DFT results

InN, temperature: 300, grain: 20 by Boltzmann equation in r2SCAN+rVV10 -> r2SCAN BTE mode-averaged phonon linewidth normalized by frequency at 300 K 0.22 %, coherence fraction κ_C/(κ_P + κ_C) at 300 K from r2SCAN BTE calculations 0.04 %
sinoite (Si₂ON₂), (110) surface, top layer SiN, then O, from the bulk band edges by HSE06 -> surface electron affinity χ 1.16 eV